First-principles data

Ga3Co2Y2 [C2/m] by r²SCAN => density of states at the Fermi level 0.60 per eV per atom
Ga2Zn8Au [C2/m] by r²SCAN => reflectivity at 450 nm 79 %, reflectivity at 550 nm 77 %, reflectivity at 633 nm 76 %, reflectivity at 650 nm 76 %
Ni9Sn [P4/mmm], double counting: fixed, bands: r2scan, kelvin: 600 by r2SCAN+DMFT at 600 K with a fixed double counting => percentage of magnetic-ion-derived states at the poorer edge of the DMFT gap Eg, reported as 0 if Eg is zero or set by a wide band 0.00 %
MoWTeS2Se [Pm] by PBEsol+DMFT => largest screened d-shell local moment in the paramagnetic phase 0.056 μ_B, maximum equal-time d-shell moment 1.754 μ_B
CaSb2F8 [C2/m], (110) surface, ending in F over F and Sb, from the bulk band edges by HSE => surface IP 7.00 eV
NbIr(101) with a TiAlN2(001) [rock salt (100)] overlayer by r2SCAN+rVV10 => work of separation 3.67 J m-2, closest atomic contact across the interface 2.38 Å, contact potential difference V_CPD -2.79 eV
Zn2Mg3Au [Amm2] by PET-OMat-S (machine-learned potential) => K0 60 GPa
PbZnS2O8 [R-3] by HSE => theoretical smallest valence-to-conduction band separation at the same k-point 6.25 eV, theoretical Eg (with SOC) 5.34 eV, theoretical minimum direct band gap with spin-orbit coupling 5.52 eV
Pd2CuAgAu4 [P4/mmm] by r²SCAN => copper electric field gradient (Vzz) 0.64 ×10²¹ V/m², asymmetry parameter of the electric field gradient at Cu 0.01, Cu quadrupolar coupling magnitude 3.41 MHz, maximum copper nuclear quadrupole resonance (NQR) frequency 1.70 MHz, silver electric field gradient (Vzz) 0.77 ×10²¹ V/m², asymmetry parameter of the electric field gradient at Ag 0.06
wadsleyite (Mg2SiO4) [Imma], element: O by r2SCAN, with a core hole => mean O 1s core-level binding energy from core-hole calculations 529.13 eV, span of 1s XPS binding energies over all oxygen sites 2.56 eV
K2CdCr2O8·2H2O [P-1], mobile electrons by HSE06+SOC => Seebeck coefficient α for a doping density of 1e+18/cm³ at 300 K -696 uV/K, Seebeck coefficient α for a doping density of 1e+19/cm³ at 300 K -497 uV/K, Seebeck coefficient α for a doping density of 1e+20/cm³ at 300 K -301 uV/K, Seebeck coefficient α for a doping density of 1e+21/cm³ at 300 K -117 uV/K
Ru5Si3(010) with a Li(110) overlayer by r2SCAN+rVV10 => work of separation 2.51 J m-2, closest atomic contact across the interface 2.45 Å, contact potential difference V_CPD -1.27 eV
Ag3K2CsC6 [C2/m] by EV93 (remark: doubtful) => average electron effective mass 0.58 mₑ
PmGdV2O8 [I-4m2] by r2SCAN shifted to the HSE06 gap => RI (long-wavelength limit) 2.03, high-frequency dielectric constant ε∞ 4.12, real refractive index (589 nm) 2.08, Δn (long-wavelength limit) 0.163, Δn at 589 nm 0.177, Abbe value 28
TiNbN2 [P63/mmc] by HSE => theoretical bandgap 0.00 eV
TiCuAl [Imma] by r²SCAN => shear modulus μ 92.1 GPa, Young's modulus 225 GPa, Poisson's ratio ν 0.22, mass density 5.29 g/cm^3, bulk modulus −V(∂P/∂V) 134 GPa, universal anisotropy 0.03